Calculated properties

PBEsol predicts that PbSnS2 (P4/mmm, tetragonal) has a unit-cell volume of 98.89 Å³ and a number of formula units Z of 1.
r2SCAN+D3(BJ)-ATM+SOC predicts that Rb4Au4Se2TeS (Imm2, orthorhombic) has a unit-cell volume of 778.6 Å³ and a number of formula units Z of 2.
r2SCAN+D3(BJ) predicts that V3TeSe5 (Cm, monoclinic) has a unit-cell volume of 365.4 Å³ and a number of atoms in the cell of 18.
SevenNet-0 (machine-learned potential) predicts that GeSiO4 (P321) has a unit-cell volume of 206.9 Å³, a number of atoms in the cell of 12 and a volume per atom of 17.24 Å³.
r²SCAN gives wollastonite-1A (CaSiO3) a unit-cell volume of 397.2 Å³ and a number of atoms in the cell of 30.
r²SCAN predicts that Cr4Ru (I4/m, tetragonal) has a unit-cell volume of 118.3 Å³, a number of atoms in the cell of 10 and a volume per atom of 11.83 Å³.
PET-OMat-S (machine-learned potential) predicts that IrPt3GeSi3 (Pm, monoclinic) has a unit-cell volume (8 atoms) of 123.4 Å³.
PET-OMat-S (machine-learned potential) predicts that Zr3In2Ga3 (P-6m2) has a unit-cell volume of 171.3 Å³ and a number of atoms in the cell of 8.
rVV10 predicts that Hf2TiSe6 (C2/m, monoclinic) has a unit-cell volume of 456.7 Å³ and a number of formula units Z of 2.
SevenNet-l3i5 (machine-learned potential) predicts that Ru2IrCuAl4 (Pmmm, orthorhombic) has a unit-cell volume (Z = 1) of 107.1 Å³.
HSE06 gives Ba2GeO4 (I4/mmm) a unit-cell volume (14 atoms) of 206.7 Å³.
PBEsol gives La2Ge (P63/mmc, hexagonal) a unit-cell volume (Z = 2) of 162.2 Å³.
PET-OMat-S (machine-learned potential) gives Na2MnSnI6 (R3, rhombohedral) a unit-cell volume (hexagonal axes, Z = 3) of 1148 Å³.
r²SCAN gives InHf4N3 (P63/mmc, hexagonal) a unit-cell volume (Z = 2) of 225.8 Å³.
PBEsol predicts that WRu2 (P63/mmc, hexagonal) has a unit-cell volume of 84.87 Å³ and a number of formula units Z of 2.
PET-OMat-S (machine-learned potential) predicts that IrCo (I41/amd, tetragonal) has a unit-cell volume of 100.5 Å³ and a number of formula units Z of 4.
r²SCAN gives Ti5NbC5 (C2/m, monoclinic) a unit-cell volume of 247.9 Å³, a number of atoms in the cell of 22 and a volume per atom of 11.27 Å³.
PBEsol gives InGaO3 (R3c, rhombohedral) a unit-cell volume (hexagonal axes) of 330.8 Å³ and a number of atoms in the cell of 30.
PBEsol predicts that ordered AlP0.75As0.25 (Cm, monoclinic) has a unit-cell volume (16 atoms) of 336.4 Å³.
PBEsol gives Ru4Rh2CoCuAl8 (Cmmm, orthorhombic) a unit-cell volume (Z = 2) of 414.4 Å³.
PET-OMat-S (machine-learned potential) gives BiAlO3 (P63/mmc, hexagonal) a unit-cell volume of 131.5 Å³, a number of formula units Z of 2 and a volume per atom of 13.15 Å³.
PET-OMAD-S (machine-learned potential) predicts that La2RhPtGa6 (Amm2, orthorhombic) has a unit-cell volume (Z = 2) of 387.2 Å³.
PET-OMat-S (machine-learned potential) predicts that Ba2ScTaO6 (P4/mmm, tetragonal) has a unit-cell volume of 144.2 Å³ and a number of atoms in the cell of 10.
r²SCAN gives V6NiP (P3, trigonal) a unit-cell volume (Z = 3) of 296.3 Å³.